amorphous FeHfB alloy (atomic ratio Fe:Hf:B = 67:5:28) | r²SCAN (remark: a learned potential made the glass) | vibrational entropy at 300 K: 2.81 k_B per atom | zero-point vibrational energy: 53.8 meV per atom
CuGeTe$_4$ in #12 | r²SCAN+rVV10 | convex hull distance ΔE$_{hull}$: 98 meV per atom | atomisation energy per atom: 3.00 eV atom⁻¹ | N(E$_F$): 0.55 per eV per atom | bare Sommerfeld coefficient: 7.74 mJ/(mol K²) | ρ: 7.12 g/cm³ | formation energy with SOC: 0.029 eV atom⁻¹
Mg6PdAu in I4/mmm | r²SCAN | convex hull distance ΔE$_{hull}$: 70 meV per atom | atomisation energy per atom: 2.58 eV atom⁻¹ | N(E$_F$): 0.28 per eV per atom | bare Sommerfeld coefficient: 5.20 mJ/(mol K²) | ρ: 4.85 g/cm³ | formation energy with SOC: -0.359 eV atom⁻¹
Rh$_3$CdB in #221 | r²SCAN, quasi-harmonic to first order, at constant pressure, with the electrons' part, if any | r2SCAN-calculated heat capacity Cp at 300 K: 114.5 J/(mol K)